Task: estimate the r²SCAN result for monoclinic Zr2Nb4C3As3 (space group C2/c).
Answer: ρ × λ (worst axis) 31.1 ×10⁻¹⁶ Ω m²

Task: estimate the PET-OMat-S (machine-learned potential) result for rhombohedral La2PtTe (space group R-3m).
Answer: lowest optical phonon frequency at Γ (imaginary shown as negative) 68.43 cm^-1

Q: What does r²SCAN give for rhombohedral Y(HCO2)3 (space group R3m)?
A: The frequency ω of the strongest infrared-active mode is 1601 cm^-1, the IR intensity of the most intense mode is 3799 km/mol, the IR intensity summed over all modes is 7238 km/mol and the highest polar LO phonon frequency is 3068 cm^-1.

Task: estimate the r²SCAN with HSE06 band edges result for Li at the Ca position in beta-Ca2SiO4 (Wyckoff site 4e at 0.3, 0.66, 0.57, growth conditions giving the lowest defect formation energy) (remark: further charges may be stable).
Answer: energy of defect formation with the Fermi level at the gap centre -0.42 eV

Task: estimate the r²SCAN result for trigonal Ti3VGa2 (space group P-3m1).
Answer: ρ × λ (worst axis) 25.7 ×10⁻¹⁶ Ω m² and current spin polarisation P -40 %

Task: estimate the r²SCAN+U result for trigonal RbSrCeCl6 (space group P-31c).
Answer: net magnetization 0.1 μB per atom

Q: What does optPBE-vdW give for tetragonal Mg4Ta2Pd3Pt3 (space group P4/mmm)?
A: The V/N is 16 Å3/atom.

Q: What does r²SCAN+D3(BJ)-ATM give for Rh2O3(II)-type In2O3?
A: The ε(0) is 13.

Task: estimate the r²SCAN result for Na6MnS4 (space group P63mc).
Answer: bulk modulus K 33 GPa

Q: What does r²SCAN+rVV10 give for triclinic C13H11IN2O4S (space group P-1)?
A: The occupation n_2p per C atom is 2.8, the DOS-weighted average of E − E_VBM over occupied C 2p states is -4.84 eV, the occupation n_1s per H atom is 0.7, the DOS-weighted average of E − E_VBM over occupied H 1s states is -5.75 eV, the occupation n_2p per O atom is 4.6 and the DOS-weighted average of E − E_VBM over occupied O 2p states is -3.73 eV.

Q: What does HSE06 give for Zr at the Sc position in orthorhombic Sc2TeSe2 (space group Immm)?
A: The donor level (+1/0) above E_v is 1.24 eV and the donor level (+1/0) below E_c is 0.10 eV.

Task: estimate the HSE12 result for trigonal ordered Pb2CdSe2.5Te0.5 (space group P-3m1).
Answer: calculated minimum direct band gap 1.088 eV

Task: estimate the HSE06 result for hexagonal Fe3Al(0001) (space group P6_3/mmc) (10.3-Å-thick slab).
Answer: net magnetization 2.1 μB per atom

Q: What does r²SCAN give for amorphous Co-B (16 at.% B, balance Co) (remark: a learned potential made the glass)?
A: The density is 8.495 g cm⁻³, the mean coordination number is 12.2, the average bond distance is 2.424 angstrom and the energy of formation ΔE_f is 0.0596 eV per atom.

Task: estimate the r²SCAN+rVV10 result for Tl3Sc2VSe6 (space group C2/m).
Answer: EFG V_zz (Sc) -0.25 ×10²¹ V/m², asymmetry parameter of the electric field gradient at Sc 0.36, Sc NQCC (absolute value) 1.32 MHz, highest Sc NQR frequency 0.279 MHz, EFG V_zz (V) -6.41 ×10²¹ V/m² and asymmetry parameter of the electric field gradient at V 0.08

Task: estimate the TPSS result for D022 VAl3 ((110) biaxial strain, ε = -1%).
Answer: average DOS within approximately ±0.2 eV of the Fermi level 0.234 states/eV per atom, mean carrier speed at the Fermi energy 1.987 10⁵ m/s, energy relative to the unstrained structure 3.262 meV per atom and average in-plane normal stress (+ tensile, − compressive) -3.516 GPa

Q: What does r²SCAN give for tetragonal NaBa4Al2B8O18Br3 (space group P4_2nm)?
A: The E_hull is 0.0 meV per atom, the atomisation energy per atom is 6.23 eV per atom and the density is 4.01 g cm⁻³.

Task: estimate the LDA result for tetragonal RhCo3(110) (space group P4/mmm) (3.6-Å-thick slab).
Answer: work function Φ 4.8 eV

Q: What does r²SCAN give for monoclinic Rb3HgF6 (space group P2_1/c)?
A: The E_hull is 0.0 meV per atom, the atomisation energy per atom is 3.12 eV per atom, the density is 4.61 g cm⁻³ and the formation energy with SOC is -2.323 eV per atom.

Q: What does r²SCAN give for cubic HfNiIrAl (space group F-43m)?
A: The D(E_F) is 0.045 per eV per atom.

Task: estimate the r²SCAN result for AgZn2AlO4 (space group I-42m) (at 600 K).
Answer: phonon thermal conductivity 2.0 W/(m K), k_L (no isotope scattering) 2.0 W/(m K), polycrystalline lattice thermal conductivity (100 nm grain size) 1.8 W/(m K), thermal diffusivity α (lattice only) 0.62 mm²/s, isochoric volumetric heat capacity 3.17 MJ/(m³ K) and specific-heat-weighted anharmonic phonon linewidth in percent of frequency 5.8

Q: What does r²SCAN with HSE06 band edges give for Zn at the Ga position in alpha-GaF3 (growth conditions most conducive to defect formation) (remark: further charges may be stable)?
A: The energy of defect formation with the Fermi level at the gap centre is 0.44 eV.

Q: What does r²SCAN with HSE06 band edges give for Mg on In's site in AgBi2InS5 (space group Cmc21) (remark: further charges may be stable)?
A: The transition level (+1/-1) above E_v is 0.08 eV and the transition level (+1/-1) below E_c is 1.78 eV.

Q: What does SG4 give for monoclinic Nb2NiAs (space group P2_1/m)?
A: The calculated E_g is 0.0 eV.

Task: estimate the r²SCAN result for rhombohedral CuGeAsSe (space group R3m).
Answer: average linear coefficient of thermal expansion (CTE) at 100 K 4.8 ppm/K, average linear coefficient of thermal expansion (CTE) at 200 K 8.2 ppm/K, average linear coefficient of thermal expansion (CTE) at 300 K 9.1 ppm/K, average linear coefficient of thermal expansion (CTE) at 400 K 9.5 ppm/K, average linear coefficient of thermal expansion (CTE) at 500 K 9.7 ppm/K and average linear coefficient of thermal expansion (CTE) at 700 K 9.9 ppm/K

Q: What does r²SCAN give for tetragonal FeAgAl2 (space group P4/mmm)?
A: The d ln M/d ln V is 2.05 and the bulk modulus (K) is 117 GPa.

Q: What does r²SCAN give for orthorhombic CaPd5Si2 (space group Immm)?
A: The lightness in the CIE L*a*b* color space is 80, the CIE 1976 a* coordinate is 0.00, the CIE b* is 2 and the CIELAB chroma C* is 3.

Task: estimate the r²SCAN result for orthorhombic NbAl2 (space group Cmmm).
Answer: average imaginary part of the interband relative permittivity (800–2500 nm) 27

Q: What does r²SCAN give for cubic ordered In0.25Al0.75N (space group P-43m)?
A: The net magnetization is 0.0 μB per atom.

Q: What does r²SCAN give for monoclinic Mg2VPd8 (space group C2/m)?
A: The largest local spin moment inside an integration sphere is 1.76 μB.

Task: estimate the r²SCAN+rVV10 with HSE06 band edges result for Cmcm ZrGe2(010) on I41/amd NbBO4(110) (remark: this method failed a lab check: a barrier's change between two metals on one substrate).
Answer: n-SBH 0.44 eV and p-SBH 3.86 eV

Q: What does r²SCAN give for Ca4GeS5 (space group I4)?
A: The average vibrational frequency of the calcium atoms is 184 cm^-1, the average vibrational frequency of the germanium atoms is 100 cm^-1 and the average vibrational frequency of the sulfur atoms is 207 cm^-1.